First-principles data

Compound	Space group	Theory	Electronic heat capacity coefficient γ [mJ/(mol K²)]
Ni5MgAs	P4/mmm	PBEsol+DMFT	19.502
vanadium(IV) selenide (VSe2)	P6_3/mmc	PBEsol+DMFT	12.795